Compound; Symmetry; Case; Theory; Result
Ba2Zn4Bi3P; No. 21; -1.5% biaxial strain in the (001) plane; SOGGA; volume per atom 24.4 Å^3/atom
Ag3Mn(PO4)2; P-1; -; r²SCAN+U; mean Mn spin magnetic moment including the spin polarization it induces 4 μ_B